With r2SCAN+rVV10, we obtain for CeKSSe [R3m, rhombohedral] a closest Ce–S contact distance of 2.88 Å, a closest Ce–Se contact distance of 2.98 Å and a closest K–Se contact distance of 3.28 Å.

With r2SCAN+rVV10, we obtain for C14H28N12O10 [P-1, triclinic] a closest H–O contact distance of 0.97 Å, a closest H–N contact distance of 1.01 Å, a closest C–H contact distance of 1.09 Å, a closest C–O contact distance of 1.23 Å and a closest C–N contact distance of 1.32 Å.

Calculations on MnRuSi2Y [I-4m2, tetragonal] with r²SCAN yield a closest Mn–Si contact distance of 2.40 Å, a closest Ru–Si contact distance of 2.40 Å and a closest Y–Si contact distance of 3.07 Å.

With r²SCAN, we obtain for EuLaRu4Si4 [P4/mmm, tetragonal] a closest Ru–Si contact distance of 2.37 Å, a closest Eu–Ru contact distance of 3.25 Å and a closest La–Ru contact distance of 3.27 Å.